ZnHf3N2 (space group P63/mmc), neutral Zn vacancy, Zn-rich by DFT-r2SCAN -> formation energy E_f 2.20 eV
MoNiPd₄ (space group No. 10) by DFT-r2SCAN -> 4d-projected electron count per Mo site in the occupied bands 5.1, molybdenum 4d band centre (filled states only, Fermi level at zero) -3.03 eV, 3d-projected electron count per Ni site in the occupied bands 8.8, nickel 3d band centre (filled states only, Fermi level at zero) -1.60 eV, 4d-projected electron count per Pd site in the occupied bands 9.2, palladium 4d band centre (filled states only, Fermi level at zero) -3.13 eV